Simulation summary

crystal & symmetry & system & method & remark & result \\
\hline
W2NiB2 & Immm & holes & r2SCAN + spin-orbit coupling & The undoped crystal's own electrons and holes change the coefficient by 10 μV/K or more up to 10²¹ per cm³ at 300 K, up to 10²¹ at 600 K and up to 10²¹ at 900 K, and the second set's often at heavier doping and lower temperature too. Those values hang on the overlap, and on giving electrons and holes the same relaxation time. r2SCAN can close a real gap. HSE06 gives these bands no gap & absolute Seebeck coefficient S(T = 600 K) at doping level N = 1e+18 cm⁻³ 14 μV/K; absolute Seebeck coefficient S(T = 600 K) at doping level N = 1e+19 cm⁻³ 14 μV/K; absolute Seebeck coefficient S(T = 600 K) at doping level N = 1e+20 cm⁻³ 15 μV/K; absolute Seebeck coefficient S(T = 600 K) at doping level N = 1e+21 cm⁻³ 30 μV/K \\
CaO$_8$P$_2$Ti & C2/m & electrons in the conduction band & HSE06 + spin-orbit coupling & - & absolute Seebeck coefficient S(T = 600 K) at doping level N = 1e+18 cm⁻³ -779 μV/K; absolute Seebeck coefficient S(T = 600 K) at doping level N = 1e+19 cm⁻³ -580 μV/K; absolute Seebeck coefficient S(T = 600 K) at doping level N = 1e+20 cm⁻³ -382 μV/K; absolute Seebeck coefficient S(T = 600 K) at doping level N = 1e+21 cm⁻³ -181 μV/K \\
cubic barium chloride & Fm-3m & free holes & r2SCAN + spin-orbit coupling & - & absolute Seebeck coefficient S(T = 600 K) at doping level N = 1e+18 cm⁻³ 842 μV/K; absolute Seebeck coefficient S(T = 600 K) at doping level N = 1e+19 cm⁻³ 643 μV/K; absolute Seebeck coefficient S(T = 600 K) at doping level N = 1e+20 cm⁻³ 446 μV/K; absolute Seebeck coefficient S(T = 600 K) at doping level N = 1e+21 cm⁻³ 254 μV/K \\
B$_2$C$_2$Er & P4/mbm & free holes & r2SCAN + spin-orbit coupling & The undoped crystal's own electrons and holes change the coefficient by 10 μV/K or more up to 10²¹ per cm³ at 300 K, up to 10²¹ at 600 K and up to 10²¹ at 900 K, and the second set's often at heavier doping and lower temperature too. Those values, of which some even have their sign reversed, hang on the overlap, and on giving electrons and holes the same relaxation time. r2SCAN can close a real gap. In the DFT code and without spin-orbit coupling, HSE06 gives these bands no gap & absolute Seebeck coefficient S(T = 600 K) at doping level N = 1e+18 cm⁻³ -10 μV/K; absolute Seebeck coefficient S(T = 600 K) at doping level N = 1e+19 cm⁻³ -10 μV/K; absolute Seebeck coefficient S(T = 600 K) at doping level N = 1e+20 cm⁻³ -10 μV/K; absolute Seebeck coefficient S(T = 600 K) at doping level N = 1e+21 cm⁻³ -11 μV/K \\
Pt$_5$InP (platinum indium phosphide) & P4/mmm & free holes & HSE06 + spin-orbit coupling & - & absolute Seebeck coefficient S(T = 600 K) at doping level N = 1e+18 cm⁻³ -2 μV/K; absolute Seebeck coefficient S(T = 600 K) at doping level N = 1e+19 cm⁻³ -1 μV/K; absolute Seebeck coefficient S(T = 600 K) at doping level N = 1e+20 cm⁻³ -1 μV/K; absolute Seebeck coefficient S(T = 600 K) at doping level N = 1e+21 cm⁻³ 5 μV/K \\
Ta$_2$W$_2$O$_{11}$ (tantalum tungsten oxide) & R-3m & electrons in the conduction band & HSE06 + spin-orbit coupling & - & absolute Seebeck coefficient S(T = 600 K) at doping level N = 1e+18 cm⁻³ -563 μV/K; absolute Seebeck coefficient S(T = 600 K) at doping level N = 1e+19 cm⁻³ -366 μV/K; absolute Seebeck coefficient S(T = 600 K) at doping level N = 1e+20 cm⁻³ -185 μV/K; absolute Seebeck coefficient S(T = 600 K) at doping level N = 1e+21 cm⁻³ -86 μV/K \\
Ga$_2$GeO$_5$ & Pnnm & free holes & r2SCAN + spin-orbit coupling & The holes are so heavy that they may hop rather than move in bands, which the calculation assumes & absolute Seebeck coefficient S(T = 600 K) at doping level N = 1e+18 cm⁻³ 792 μV/K; absolute Seebeck coefficient S(T = 600 K) at doping level N = 1e+19 cm⁻³ 594 μV/K; absolute Seebeck coefficient S(T = 600 K) at doping level N = 1e+20 cm⁻³ 396 μV/K; absolute Seebeck coefficient S(T = 600 K) at doping level N = 1e+21 cm⁻³ 202 μV/K \\
Ba$_2$LaO$_6$Sb & C2/m & electrons in the conduction band & HSE06 + spin-orbit coupling & - & absolute Seebeck coefficient S(T = 600 K) at doping level N = 1e+18 cm⁻³ -570 μV/K; absolute Seebeck coefficient S(T = 600 K) at doping level N = 1e+19 cm⁻³ -375 μV/K; absolute Seebeck coefficient S(T = 600 K) at doping level N = 1e+20 cm⁻³ -198 μV/K; absolute Seebeck coefficient S(T = 600 K) at doping level N = 1e+21 cm⁻³ -78 μV/K \\
Ag2Zn3F8 & C2/m & electrons & r2SCAN + spin-orbit coupling & - & absolute Seebeck coefficient S(T = 600 K) at doping level N = 1e+18 cm⁻³ -494 μV/K; absolute Seebeck coefficient S(T = 600 K) at doping level N = 1e+19 cm⁻³ -298 μV/K; absolute Seebeck coefficient S(T = 600 K) at doping level N = 1e+20 cm⁻³ -124 μV/K \\
Mg$_2$OSe & Pmmn & electrons in the conduction band & r2SCAN + spin-orbit coupling & - & absolute Seebeck coefficient S(T = 600 K) at doping level N = 1e+18 cm⁻³ -463 μV/K; absolute Seebeck coefficient S(T = 600 K) at doping level N = 1e+19 cm⁻³ -277 μV/K; absolute Seebeck coefficient S(T = 600 K) at doping level N = 1e+20 cm⁻³ -142 μV/K; absolute Seebeck coefficient S(T = 600 K) at doping level N = 1e+21 cm⁻³ -64 μV/K \\
MgHg2CdS4 & I-42m & holes & r2SCAN + spin-orbit coupling & The undoped crystal's own electrons and holes change the coefficient by 10 μV/K or more up to 10¹⁸ per cm³ at 900 K, and the second set's often at heavier doping and lower temperature too. Those values hang on the gap, and on giving electrons and holes the same relaxation time. r2SCAN usually makes a gap too narrow. HSE06 gives these bands a gap of 1.74 eV & absolute Seebeck coefficient S(T = 600 K) at doping level N = 1e+18 cm⁻³ 696 μV/K; absolute Seebeck coefficient S(T = 600 K) at doping level N = 1e+19 cm⁻³ 498 μV/K; absolute Seebeck coefficient S(T = 600 K) at doping level N = 1e+20 cm⁻³ 304 μV/K; absolute Seebeck coefficient S(T = 600 K) at doping level N = 1e+21 cm⁻³ 134 μV/K \\
orthorhombic dicalcium germanide & - & free holes & HSE06 + spin-orbit coupling & - & absolute Seebeck coefficient S(T = 600 K) at doping level N = 1e+18 cm⁻³ 525 μV/K; absolute Seebeck coefficient S(T = 600 K) at doping level N = 1e+19 cm⁻³ 330 μV/K; absolute Seebeck coefficient S(T = 600 K) at doping level N = 1e+20 cm⁻³ 151 μV/K; absolute Seebeck coefficient S(T = 600 K) at doping level N = 1e+21 cm⁻³ 40 μV/K \\
beryllium diphosphide & P2$_1$/c & free holes & HSE06 + spin-orbit coupling & - & absolute Seebeck coefficient S(T = 600 K) at doping level N = 1e+18 cm⁻³ 594 μV/K; absolute Seebeck coefficient S(T = 600 K) at doping level N = 1e+19 cm⁻³ 396 μV/K; absolute Seebeck coefficient S(T = 600 K) at doping level N = 1e+20 cm⁻³ 203 μV/K; absolute Seebeck coefficient S(T = 600 K) at doping level N = 1e+21 cm⁻³ 59 μV/K \\
NaGeTaO5 & C2/c & holes & r2SCAN + spin-orbit coupling & The holes are so heavy that they may hop rather than move in bands, which the calculation assumes & absolute Seebeck coefficient S(T = 600 K) at doping level N = 1e+18 cm⁻³ 823 μV/K; absolute Seebeck coefficient S(T = 600 K) at doping level N = 1e+19 cm⁻³ 625 μV/K; absolute Seebeck coefficient S(T = 600 K) at doping level N = 1e+20 cm⁻³ 426 μV/K; absolute Seebeck coefficient S(T = 600 K) at doping level N = 1e+21 cm⁻³ 230 μV/K \\
thulium aluminum borate & R32 & free holes & HSE06 hybrid DFT & The holes are so heavy that they may hop rather than move in bands, which the calculation assumes & absolute Seebeck coefficient S(T = 600 K) at doping level N = 1e+18 cm⁻³ 933 μV/K; absolute Seebeck coefficient S(T = 600 K) at doping level N = 1e+19 cm⁻³ 736 μV/K; absolute Seebeck coefficient S(T = 600 K) at doping level N = 1e+20 cm⁻³ 537 μV/K; absolute Seebeck coefficient S(T = 600 K) at doping level N = 1e+21 cm⁻³ 342 μV/K \\
Ba$_2$GaSnAs (barium gallium tin arsenide) & P2$_1$/m & electrons in the conduction band & r2SCAN + spin-orbit coupling & The undoped crystal's own electrons and holes change the coefficient by 10 μV/K or more up to 10¹⁹ per cm³ at 300 K, up to 10²⁰ at 600 K and up to 10²⁰ at 900 K, and the second set's often at heavier doping and lower temperature too. Those values, of which some even have their sign reversed, hang on the gap, and on giving electrons and holes the same relaxation time. r2SCAN usually makes a gap too narrow. HSE06 gives these bands a gap of 0.22 eV & absolute Seebeck coefficient S(T = 600 K) at doping level N = 1e+18 cm⁻³ 25 μV/K; absolute Seebeck coefficient S(T = 600 K) at doping level N = 1e+20 cm⁻³ -133 μV/K; absolute Seebeck coefficient S(T = 600 K) at doping level N = 1e+21 cm⁻³ -73 μV/K \\
MoS$_2$Se$_4$W$_2$ & P3m1 & electrons in the conduction band & HSE06 + spin-orbit coupling & - & absolute Seebeck coefficient S(T = 600 K) at doping level N = 1e+18 cm⁻³ -512 μV/K; absolute Seebeck coefficient S(T = 600 K) at doping level N = 1e+19 cm⁻³ -314 μV/K; absolute Seebeck coefficient S(T = 600 K) at doping level N = 1e+20 cm⁻³ -124 μV/K \\
pyrite-type zinc peroxide & - & free holes & r2SCAN + spin-orbit coupling & - & absolute Seebeck coefficient S(T = 600 K) at doping level N = 1e+18 cm⁻³ 724 μV/K; absolute Seebeck coefficient S(T = 600 K) at doping level N = 1e+19 cm⁻³ 526 μV/K; absolute Seebeck coefficient S(T = 600 K) at doping level N = 1e+20 cm⁻³ 330 μV/K; absolute Seebeck coefficient S(T = 600 K) at doping level N = 1e+21 cm⁻³ 154 μV/K \\